| crystal | space group | functional | remark | K/μ | longitudinal wave velocity [km/s] | transverse acoustic velocity [km/s] | average sound speed v_avg [km/s] | Debye temperature θ_D [K] | minimum lattice contribution to the thermal conductivity [W m⁻¹ K⁻¹] | experiment |
|---|---|---|---|---|---|---|---|---|---|---|
| hexagonal Pd6AlSb2 | P-62m | r2SCAN | metallic, and in good metals electrons carry most of the heat | 3.72 | 4.38 | 1.95 | 2.20 | 257 | 0.71 | - |
| orthorhombic PtAu2Zn4 | Cmmm | r2SCAN | metallic, and in good metals electrons carry most of the heat | 3.60 | 3.77 | 1.70 | 1.91 | 225 | 0.62 | - |
| Ni3Au2Al2 | R-3m | r2SCAN | metallic, and in good metals electrons carry most of the heat | 3.66 | 4.45 | 1.99 | 2.25 | 279 | 0.82 | - |
| tetragonal ZrVAl6 | P4/mmm | r2SCAN | metallic, and in good metals electrons carry most of the heat | 1.16 | 8.03 | 5.09 | 5.59 | 662 | 1.6 | - |
| monoclinic Cu(IO3)2·2H2O | P21/c | r2SCAN+rVV10 | - | 1.53 | 3.86 | 2.28 | 2.53 | 336 | 0.93 | - |
| Li2CdGeO4 | Pmn21 | r2SCAN | - | 2.24 | 5.32 | 2.81 | 3.14 | 414 | 1.2 | - |
| tetragonal TiRh5P | P4/mmm | r2SCAN | metallic, and in good metals electrons carry most of the heat | 2.11 | 6.34 | 3.41 | 3.81 | 471 | 1.3 | - |
| tetragonal Na4ZrMo4O16 | I41/a | r2SCAN | - | 2.53 | 4.64 | 2.36 | 2.65 | 325 | 0.89 | - |
| tetragonal CaMnCoSi2 | I-4m2 | r2SCAN | metallic, and in good metals electrons carry most of the heat | 1.25 | 6.41 | 3.99 | 4.40 | 522 | 1.3 | - |
| rhombohedral CrVS3 | R-3 | r2SCAN | - | 1.59 | 6.75 | 3.95 | 4.38 | 506 | 1.2 | - |
| RbSbB2O6 | Cc | r2SCAN | - | 1.79 | 5.31 | 3.00 | 3.34 | 425 | 1.1 | - |
| trigonal Ti2Co3Sn | P-3m1 | r2SCAN | metallic, and in good metals electrons carry most of the heat | 1.75 | 6.14 | 3.49 | 3.88 | 483 | 1.3 | - |
| hexagonal LaAuGe | P63/mmc | r2SCAN | metallic, and in good metals electrons carry most of the heat | 2.03 | 3.93 | 2.15 | 2.39 | 247 | 0.55 | - |
| tetragonal Ca2RhPd3Ge4 | P-4m2 | r2SCAN | metallic, and in good metals electrons carry most of the heat | 2.91 | 4.68 | 2.27 | 2.55 | 288 | 0.74 | - |
| orthorhombic Y2BiIrO8 | Cmmm | r2SCAN | - | 2.35 | 5.91 | 3.08 | 3.44 | 429 | 1.2 | - |
| La2YGa | Cmcm | r2SCAN | metallic, and in good metals electrons carry most of the heat | 1.73 | 3.22 | 1.84 | 2.05 | 191 | 0.38 | - |
| Hf3InB | Pm-3m | r2SCAN | metallic, and in good metals electrons carry most of the heat | 1.38 | 4.77 | 2.89 | 3.20 | 355 | 0.82 | - |
| CuV(PO4)2 | P21/m | r2SCAN | - | 1.16 | 5.40 | 3.42 | 3.76 | 500 | 1.4 | - |
| hexagonal Ca6CuSb2 | P-62m | r2SCAN+rVV10 | metallic, and in good metals electrons carry most of the heat | 1.48 | 4.60 | 2.75 | 3.04 | 291 | 0.58 | - |
| rhombohedral CaZrSb2 | R-3m | r2SCAN+rVV10 | metallic, and in good metals electrons carry most of the heat | 1.77 | 4.38 | 2.49 | 2.76 | 271 | 0.57 | - |
| orthorhombic SbTe2 | Cmce | r2SCAN+rVV10 | metallic, and in good metals electrons carry most of the heat | 3.42 | 2.97 | 1.36 | 1.53 | 145 | 0.32 | - |
| NiRhIr | C2/m | r2SCAN | metallic, and in good metals electrons carry most of the heat | 2.02 | 5.40 | 2.95 | 3.29 | 417 | 1.1 | - |
| monoclinic iron monosilicide | C2/m | r2SCAN | metallic, and in good metals electrons carry most of the heat | 1.66 | 7.24 | 4.19 | 4.65 | 621 | 1.8 | FeSi (B20, P213): Debye temperature 680 K (from elastic constants) |
| orthorhombic ZrMoCr | Imma | r2SCAN | metallic, and in good metals electrons carry most of the heat | 2.69 | 5.36 | 2.68 | 3.00 | 346 | 0.90 | - |
| orthorhombic Y3Cu3Al8 | Immm | r2SCAN | metallic, and in good metals electrons carry most of the heat | 1.50 | 6.15 | 3.65 | 4.04 | 459 | 1.1 | - |
| monoclinic AgAu4Sn | C2/m | r2SCAN | metallic, and in good metals electrons carry most of the heat | 6.52 | 3.09 | 1.10 | 1.25 | 141 | 0.42 | - |
| aragonite calcium carbonate | - | r2SCAN | - | 2.00 | 6.59 | 3.61 | 4.03 | 536 | 1.5 | transverse speed of sound 3.6 km/s (aragonite); CaCO3 (R-3c): Debye temperature 495 K (298 K, from elastic constants, sound velocities); CaCO3 (calcite, R-3c): longitudinal speed of sound 6.6 km/s (mean value for mineral) |
| orthorhombic Sr2MgAs2 | Ibam | r2SCAN+rVV10 | - | 1.98 | 4.32 | 2.37 | 2.65 | 259 | 0.55 | - |
| CaAu5In | I-4m2 | r2SCAN | metallic, and in good metals electrons carry most of the heat | 5.51 | 3.13 | 1.20 | 1.36 | 149 | 0.42 | - |
| La2InGa2 | Cmmm | r2SCAN | metallic, and in good metals electrons carry most of the heat | 1.49 | 3.95 | 2.35 | 2.60 | 260 | 0.54 | - |
| argentojarosite (AgFe3(SO4)2(OH)6) | - | r2SCAN+U | - | 1.64 | 5.66 | 3.28 | 3.64 | 504 | 1.5 | - |
| tetragonal Ni5AlSi | P4/mmm | r2SCAN | metallic, and in good metals electrons carry most of the heat | 2.39 | 6.50 | 3.37 | 3.77 | 499 | 1.5 | - |